hexagonal Ge1 Mo1 Si1 in P-62m by vdW-DF3-opt1 → unit cell volume (Z = 3) 136.4 Å³
trigonal O18 Te1 W5 in P-3 by r2SCAN+U → cell volume V (24 atoms) 304.8 Å³
Sm2Fe8Co13B6 in Fm-3m by PBE → conventional cell volume 1252 Å³, number of formula units Z 4
tetragonal B2 Cu1 Li1 S4 in I-4 by HSE06 → unit cell volume (Z = 2) 229.6 Å³
Ge2Br3F in C2/m by r2SCAN+rVV10 → volume of the unit cell 692.9 Å³, number of atoms in the cell 24
monoclinic Al1 Bi1 Br1 S4 Sb1 in Cm by HSE06+D3(BJ) → cell volume (Z = 2) 351.9 Å³
LaWB4 in Cmmm by PBEsol → unit cell volume 271.7 Å³, number of formula units Z 4
monoclinic As3 Ga3 P1 Sb1 in Pm by PBEsol → conventional cell volume 181.9 Å³, number of atoms in the cell 8, volume per atom 22.73 Å³
erlichmanite (osmium disulfide) by HSE06+D3 → volume of the unit cell 171.1 Å³, number of formula units Z 4
Ti3B2C in Cmcm by r2SCAN+D4 → unit-cell volume (Z = 4) 239.5 Å³
orthorhombic iron tetraboride by PET-OMat-S (machine-learned potential) → unit cell volume 71.60 Å³, number of atoms in the cell 10
monoclinic Fe1 O3 P1 in C2/m by rev-vdW-DF2 (remark: not the ground state) → volume of the unit cell 226.6 Å³, number of formula units Z 4